* hexagonal LaAgSn (space group P6₃mc): DFT (r2SCAN) 5s-projected electron count per Sn site in the occupied bands 1.4, centre of gravity of the occupied Sn 5s states with respect to the Fermi energy -7.63 eV, 5p-projected electron count per Sn site in the occupied bands 3.2, centre of gravity of the occupied Sn 5p states with respect to the Fermi energy -2.10 eV
* rhombohedral Bi₇Sb₃ (space group R3m): r2SCAN+rVV10 5p-projected electron count per Sb site in the occupied bands 3.2, centre of gravity of the occupied Sb 5p states with respect to the Fermi energy -2.85 eV
* orthorhombic YSc₃Ag₂ (space group Pmc2₁): DFT (r2SCAN) 4d-projected electron count per Y site in the occupied bands 2.2, centre of gravity of the occupied Y 4d states with respect to the Fermi energy -1.36 eV, 3d-projected electron count per Sc site in the occupied bands 1.8, centre of gravity of the occupied Sc 3d states with respect to the Fermi energy -1.13 eV, 4d-projected electron count per Ag site in the occupied bands 9.7, centre of gravity of the occupied Ag 4d states with respect to the Fermi energy -5.42 eV
* MgTa2Ir3Sb3 (space group Cc): DFT (r2SCAN) 5p-projected electron count per Sb site in the occupied bands 3.6, Sb 5p-band center vs. VBM (occupied states) -3.92 eV
* orthorhombic CaNb₃O₆ (space group Immm): DFT (r2SCAN) 4d-projected electron count per Nb site in the occupied bands 3.1, Nb 4d-band center vs. VBM (occupied states) -4.99 eV, 2p-projected electron count per O site in the occupied bands 4.9, O 2p-band center vs. VBM (occupied states) -6.00 eV
* monoclinic Cs₂Rb₃IO₆ (space group C2/m): DFT (r2SCAN) 2p-projected electron count per O site in the occupied bands 5.2, O 2p-band center vs. VBM (occupied states) -1.57 eV
* rhombohedral RbBiBe₂Cl₈ (space group R3̄): r2SCAN+rVV10 4p-projected electron count per Rb site in the occupied bands 6.0, Rb 4p-band center vs. VBM (occupied states) -8.61 eV, 6s-projected electron count per Bi site in the occupied bands 2.0, Bi 6s-band center vs. VBM (occupied states) -9.31 eV, 6p-projected electron count per Bi site in the occupied bands 1.8, 3p-projected electron count per Cl site in the occupied bands 5.4
* monoclinic Ca₃Mg₄Cu₂ (space group C2/m): DFT (r2SCAN) 3d-projected electron count per Cu site in the occupied bands 9.9, centre of gravity of the occupied Cu 3d states with respect to the Fermi energy -3.13 eV